We ran DFT-r2SCAN on Hf2TaC3 in P-3m1 and found that its volume of the unit cell (6 atoms) is 71.83 Å³.

We ran DFT-r2SCAN on Mg2FeH6 in Fm-3m and found that its volume of the unit cell (36 atoms) is 257.4 Å³.

When Ti2CN in P-6m2 is calculated with DFT-PBE, the volume of the unit cell is 46.57 Å³ and the number of formula units Z is 1.

When PbTi3O7 in P2_1/m is calculated with DFT-HSE06, the volume of the unit cell (Z = 2) is 321.0 Å³.

We ran SevenNet-l3i5 (machine-learned potential) on FeSi-type AuBe and found that its volume of the unit cell (Z = 4) is 105.6 Å³ and its volume per atom is 13.20 Å³.

We ran DFT-PBEsol on MnNi2P in Fm-3m and found that its volume of the unit cell is 175.9 Å³ and its number of formula units Z is 4.

When Ta3W in Cmcm is calculated with DFT-PBEsol, the volume of the unit cell (16 atoms) is 272.9 Å³.

When InGaAsP in Cm is calculated with DFT-PBEsol, the volume of the unit cell is 384.5 Å³ and the number of atoms in the cell is 16.

When Cu2O in Cmcm is calculated with MACE-MPA-0 (machine-learned potential), the volume of the unit cell (Z = 4) is 165.4 Å³.

When GaMo3Te3 in P6_3/m is calculated with r²SCAN+rVV10, the volume of the unit cell (14 atoms) is 336.8 Å³ and the volume per atom is 24.06 Å³.

We ran DFT-r2SCAN on La6SbAs3Se2 in C2 and found that its volume of the unit cell is 725.7 Å³ and its number of atoms in the cell is 24.

We ran PET-OMat-S (machine-learned potential) on LaY2Zn6Al6 in Fmmm and found that its volume of the unit cell is 1144 Å³ and its number of atoms in the cell is 60.

When Ac2NTeI in C2/m is calculated with r²SCAN+D3(BJ), the volume of the unit cell is 684.2 Å³, the number of atoms in the cell is 20 and the volume per atom is 34.21 Å³.

When Ag2CuIn4 in C2/m is calculated with PET-MAD-S 1.6 (machine-learned potential), the volume of the unit cell is 296.1 Å³, the number of atoms in the cell is 14 and the volume per atom is 21.15 Å³.

We ran DFT-r2SCAN on GdVO4 in I4_1/amd and found that its volume of the unit cell (24 atoms) is 330.0 Å³.

We ran PET-MAD-S 1.6 (machine-learned potential) on In4AsN3 in Cm and found that its volume of the unit cell (16 atoms) is 292.8 Å³ and its volume per atom is 18.30 Å³.